DFT results

orthorhombic KUNbO6 (Pnma); DFT-r2SCAN; mean electron effective mass 21.00 electron masses
Ca3Pd4Zn2 (C2/m); DFT-r2SCAN; interband ε2 (3 eV) 6.7; interband ε2 (5 eV) 4.2
monoclinic K2SiO2(NH2)2 (P21/c); DFT-r2SCAN; highest polar longitudinal frequency 3517 cm-1
ScCd7 (Cmcm); DFT-r2SCAN; resistivity times mean free path along worst axis 18.3 ×10⁻¹⁶ Ω m²
hexagonal Ti4GaSnN2 (P-6m2); DFT-r2SCAN; electrons per atom (filled shells, Ti 3d) 2.8; band centre from the Fermi level (filled shells, Ti 3d) -2.67 eV; electrons per atom (filled shells, Ga 4s) 1.2; band centre from the Fermi level (filled shells, Ga 4s) -6.34 eV; electrons per atom (filled shells, Ga 4p) 2.3; band centre from the Fermi level (filled shells, Ga 4p) -2.91 eV
DyCuOSe (P4/nmm); DFT-HSE06 (remark: 4f levels left out); calculated band gap 2.40 eV
trigonal TlBiCl6 (P312); r2SCAN+D3(BJ); lowest optical phonon at the zone centre (negative if imaginary) 30.41 cm⁻¹
monoclinic C30H32Cl2Cu2N6O2S2 (C2/m); r2SCAN+rVV10; energy above hull 230 meV/atom; cohesive energy 4.80 eV/atom; density 1.75 g/cm³
monoclinic InAsTe3 (P21/m); r2SCAN + spin-orbit coupling (remark: The undoped crystal's own electrons and holes change the coefficient by 10 μV/K or more up to 10²⁰ per cm³ at 300 K, up to 10²¹ at 600 K and up to 10²¹ at 900 K, and the second set's often at heavier doping and lower temperature too. Those values, of which some even have their sign reversed, hang on the overlap, and on giving electrons and holes the same relaxation time. r2SCAN can close a real gap. HSE06 gives these bands a gap of 0.09 eV); undoped carriers of each sign (300 K) 2.2e+19 per cm³; undoped carriers of each sign (600 K) 5.1e+19 per cm³; undoped carriers of each sign (900 K) 1.1e+20 per cm³
AuInSe2 (R3m), on the lattice of TlInSe2; WC; density of states within about 0.2 eV of the Fermi level 0.334 states/eV per atom; mean Fermi velocity 4.740 10⁵ m/s
spinel magnesium thioaluminate; DFT-r2SCAN; bulk modulus 87 GPa
tetragonal sodium zinc arsenate (I-4); DFT-PBEsol; bulk modulus 50 GPa
monoclinic Cu2GeS3 (Cc), (110) surface; r2SCAN+rVV10; surface energy 0.61 J/m²
tetragonal BaAu2Sn2 (P4/nmm); DFT-r2SCAN; unscreened plasma energy of free electrons 4.97 eV; least unscreened plasma energy over polarisations 3.62 eV; lowest plasmon 11.09 eV; plasmonic quality −ε1/ε2 at 633 nm 0.33; sunlight absorbed by an opaque piece 39 %; daylight through a 10 nm film 34 %
monoclinic ordered CdSnAs0.5P1.5 (C2); phonons at Γ and the response to a field (r2SCAN); static permittivity, as AMSET was given it 14.3; polar phonon's effective energy 34 meV
hexagonal YCu3Ga2(10-10) surface (P63/mmc), 7.1 Å film; HISS; density of states within about 0.2 eV of the Fermi level 0.289 states/eV per atom
tetragonal ScRu2RhC (P4/mmm); DFT-r2SCAN; elastic constant (C11) 496 GPa; elastic constant (C12) 126 GPa; elastic constant (C13) 129 GPa; elastic constant (C33) 470 GPa; elastic constant (C44) 121 GPa; elastic constant (C66) 128 GPa
tetragonal ordered CuIn0.5Al0.5Se2 (I-42m); DFT-r2SCAN; highest phonon frequency 379 cm-1; highest longitudinal phonon frequency at gamma 379 cm-1; mean phonon frequency 161 cm-1; Debye temperature of the mean phonon frequency 308 K; widest phonon gap 105 cm-1; zero point energy 29.9 meV/atom
triclinic Ag2AlAsS4 (P1); DFT-r2SCAN; powder d 32.4 pm/V; largest d with pump and harmonic polarised alike 62.0 pm/V; Miller ratio 0.180 pm/V
monoclinic Sr5CaTe6 (C2/m); r2SCAN+rVV10; energy above hull 6 meV/atom; cohesive energy 4.26 eV/atom; density 4.76 g/cm³; formation energy with spin-orbit coupling -2.007 eV/atom
monoclinic CuRuBr6 (C2/m); r2SCAN+D3(BJ); lattice constant a 6.580 Å; lattice constant b 10.91 Å; lattice constant c 6.599 Å; density 4.927 g/cm³; mean distance to the nearest neighbour 2.419 Å; β of the conventional cell 113.6 °
YbTaO4 (P2/c); DFT-r2SCAN; mean Bader basin volume (Yb) 11.7 Å³; mean Bader basin volume (Ta) 9.3 Å³; mean Bader basin volume (O) 12.6 Å³
Cs2Bi2PuS6 (C2/m); r2SCAN+rVV10; volume 31.9 Å³ per atom
orthorhombic RaSrPdF6 (Aea2); r2SCAN shifted to the HSE06 gap; refractive index at 589 nm (along a) 1.56; refractive index at 589 nm (along b) 1.56; refractive index at 589 nm (along c) 1.59